Calculated properties

Formula	Symmetry	Case	Functional	Remark	Result
Cu3 O2 Rb1	P-3m1	-	PBEsol	-	bulk modulus 20 GPa
ZrAuGaSn	Pmmm	-	r2SCAN	-	colour CIELAB (L*) 79; colour CIELAB (a*) -2; colour CIELAB (b*) -3; colour CIELAB (C*) 3
C5FeO5	C2/c	-	HISS	-	mean electron mass 3.35 m_e
Fr2 S2 Te1	Cmc2₁	-	r2SCAN+rVV10	-	energy above hull 0.0 meV/atom; density 5.68 g/cm³; formation energy with spin-orbit coupling -0.985 eV/atom
C₂₆H₂₈N₄O₁₀	P-1	-	r2SCAN+rVV10	-	mean electron mass 4.10 m_e
Ge1 Ru1 S1	Pmn2₁	300 K	r2SCAN	-	lattice thermal conductivity within one 100 nm grain (a) 15 W/(m K); lattice thermal conductivity within one 100 nm grain (b) 9.1 W/(m K); lattice thermal conductivity within one 100 nm grain (c) 9.2 W/(m K)
Ba8 Cu1 Si16	Pm	-	r2SCAN	-	plasma frequency 0.99 eV; rms Fermi velocity 2.57 ×10⁵ m/s; resistivity times mean free path 147 ×10⁻¹⁶ Ω m²; lowest plasma frequency 0.41 eV; highest plasma frequency 1.58 eV; resistivity times mean free path along best axis 66.5 ×10⁻¹⁶ Ω m²
diamond cubic Si	-	substitutional Ga neighboring a vacancy	r2SCAN	-	transition level above valence band (+1/0) 0.11 eV; transition level above valence band (0/-1) 0.44 eV
Nb1 Ru3 Zr2	Cmmm	-	r2SCAN	-	field gradient Vzz (Zr) -0.77 ×10²¹ V/m²; field gradient's asymmetry (Zr) 0.54; quadrupole coupling size (Zr) 3.29 MHz; highest NQR line (Zr) 0.940 MHz; field gradient Vzz (Nb) 0.73 ×10²¹ V/m²; field gradient's asymmetry (Nb) 0.27
As1 Cd2 Na3 O6	C2/m	Si-on-As substitution	HSE06	-	transition level above valence band (0/-1) 0.99 eV; transition level below conduction band (0/-1) 1.98 eV
Cu2 In2 Pd1 Pt1 Ti2	P-4m2	-	r2SCAN	-	permittivity at 633 nm (ε1) 3.4; permittivity at 633 nm (ε2) 14
KAgNpS3	Cmcm	-	r2SCAN	without LO-TO splitting	top optical phonon 294 cm-1